At the PBEsol+DMFT level, tetragonal chromium monoarsenide [I4$_{1}$md] (on the lattice of VAs) shows a maximum PM-phase persistent d-shell moment of 1.392 μB, a maximum equal-time d-shell moment of 2.428 μB and a ratio of the quasiparticle effective mass to the band mass of 2.736.

At the GGA-PBEsol level, orthorhombic Pt$_{3}$Au$_{7}$ [Amm2] shows an average volume per atom of 16.4 Å3/atom.

According to r²SCAN+rVV10, a-La-Hf-Al-O (cation ratio La:Hf:Al = 37:34:29) (remark: a learned potential made the glass; this method failed its lab check; its conductivities tend to be low) has a κ$_{AF}$ at 100 K of 0.376 W/(m·K), a κ$_{AF}$ at 150 K of 0.515 W/(m·K), a κ$_{AF}$ at 200 K of 0.618 W/(m·K), a κ$_{AF}$ at 250 K of 0.691 W/(m·K), a κ$_{AF}$ at 400 K of 0.808 W/(m·K) and a κ$_{AF}$ at 500 K of 0.844 W/(m·K).

At the r²SCAN level, cubic K$_{4}$CaNp$_{3}$O$_{12}$ [Im-3m] shows a conduction-band density-of-states effective mass of 5.3 m_e, a N$_{C}$ (300 K) of 3.1e+20 cm⁻³, an energy offset of the next same-spin conduction band of 0.00 eV, an effective hole mass for density of states calculations of 50 m_e, an effective density of states in the valence band at 300 K of 8.8e+21 cm⁻³ and a valence-band separation E$_{v1}$ − E$_{v2}$ within the VBM spin channel of 0.00 eV.

According to LDA, orthorhombic elemental bromine [Cmce] (at 2 GPa) has a CBM effective mass of 0.70 m_e.

At the r²SCAN level, La2Ru2Sn2N [C2/m] shows an interband ε$_{2}$ averaged over 800–2500 nm of 27.

According to PBEsol+DMFT at 600 K, paramagnetic, tetragonal Nb$_{2}$VO$_{3}$ [P4/mmm] (double counting: following, bands: pbesol, kelvin: 600) has a DMFT-calculated electronic gap of the paramagnet of 0.0 eV, a largest long-lived local moment of the paramagnet along a single axis from dynamical mean-field theory of 1.56 μB and a largest DMFT instantaneous local moment m$_{inst}$ along the spin quantisation axis of 2.17 μB.

At the r²SCAN level, orthorhombic La$_{4}$Pd$_{3}$Sn [Pmm2] shows a worst-axis ρ$_{0λ}$ of 62.2 ×10⁻¹⁶ Ω m².

According to GGA-PBEsol, Mg8Ru3RhIr2Au2 [Pm] (remark: doubtful: the average over energy may be far from the value at the Fermi level itself, and can even change the other way) has a mean density of states in a window of roughly ±0.4 eV centred on E$_{F}$ of 0.906 states/eV per atom.

At the r²SCAN level, a C$_{49}$-TiSi$_{2}$/Si (110) Schottky junction, with Se segregated at the interface shows an interface energy of 1.18 J m⁻².

According to an optimally tuned hybrid with spin-orbit coupling, orthorhombic SrCu$_{2}$GeSe$_{4}$ [Ama2] has a calculated E$_{gap}$ of 2.08 eV.

According to r²SCAN, Ir-193 Moessbauer spectrometry of tetragonal MgIr$_{2}$Ga$_{2}$ [P4/mbm] has a chemical isomer shift of Ir relative to iridium metal of -0.39 mm/s.

According to r²SCAN+rVV10, BaPbO$_{3}$ (001) with a LaOF (100) overlayer has a work of separation of 1.50 J m⁻², a minimum interfacial distance of 2.20 angstrom and a potential step due to the interface dipole of -0.88 eV.

At the PBEsol+D3 level, rhombohedral NaTlSe$_{2}$ [R-3m] (on the lattice of NaTlS2) shows a mean density of states in a window of roughly ±0.2 eV centred on E$_{F}$ of 0.102 states/eV per atom.

According to r²SCAN with HSE06 band edges, a Ge vacancy (V$_{\mathrm{Ge}}$) in orthorhombic copper cadmium germanium selenide (remark: further charges may be stable) has a number of unpaired electrons in the +2 charge state of 0.00, a number of unpaired electrons in the +1 charge state of 1, a number of unpaired electrons in the -1 charge state of 1 and a number of unpaired electrons in the -2 charge state of 0.00.

At the r²SCAN level, TaRuIrAl [Pmmm] shows a ΔH$_{f}$ of -0.69 eV/atom.

At the r²SCAN+U level, Ba2FeTaO6 [Fm-3m] shows a bulk modulus of 168 GPa.

According to r²SCAN, monoclinic Ni$_{5}$Ir [C2/m] has a bulk modulus of 236 GPa.

According to optB86b-vdW, cubic IrRh$_{7}$ [Fm-3m] has an average volume per atom of 13.8 Å3/atom.

At the r²SCAN+U level, monoclinic Cd$_{2}$MnSbO$_{6}$ [C2/m] shows a zz component of the Sb electric-field-gradient tensor in its principal axis system of -11.9 ×10²¹ V/m², a η of the EFG at Sb of 0.05, an abs(C$_{Q}$) for Sb of 157 MHz and a highest nuclear quadrupole resonance frequency of antimony of 47.0 MHz.

According to HSE, monoclinic Ag$_{3}$Ni$_{3}$PtO$_{8}$ [C2/m] has a calculated E$_{gap}$ of 0.00 eV.

At the r²SCAN level, Y3P2Te [P-3m1] shows a closest Y–P contact distance of 2.77 angstrom and a closest Y–Te contact distance of 3.14 angstrom.

According to r²SCAN+rVV10, the (100) surface of PtGeSeS2 [C2/m] (ending in S over PtS) has a shift of the outer S atoms toward the vacuum, relative to the slab midplane of 0.02 angstrom.

According to r²SCAN, B1 barium monoxide (partner: Ag(001), face: (1 0 0)) has a r²SCAN adhesion energy per unit area on silver (001) of 0.38 J m⁻².